Simulation summary

crystal; space group; functional; R(450 nm) [%]; R(550 nm) [%]; R(633 nm) [%]; R(650 nm) [%]
Y5Si2Sb2; Cmce; r²SCAN+rVV10; 37; 43; 46; 46
CaNiCu; Cm; DFT-r2SCAN; 53; 53; 57; 57
Rh4InAs3; Imm2; DFT-r2SCAN; 45; 53; 54; 54
YSc2InC; P4/mmm; DFT-r2SCAN; 56; 51; 44; 43
MgZrCoRh; P4mm; DFT-r2SCAN; 47; 48; 51; 51
CuPtAsS2; Cmc21; DFT-r2SCAN; 42; 41; 44; 45
Sc3Ni8Sn; R3m; DFT-r2SCAN; 57; 58; 59; 60
CaAgSn2; Cmcm; DFT-r2SCAN; 56; 52; 54; 54
La3Pt2Cu2Si4; Immm; DFT-r2SCAN; 40; 42; 43; 43
BaY2Pt9; R-3m; DFT-r2SCAN; 55; 60; 61; 61
Ba2CaZn3Ge4; P-4m2; DFT-r2SCAN; 51; 45; 49; 49
Sr2Pd3AgIn4; P-4m2; DFT-r2SCAN; 56; 73; 72; 73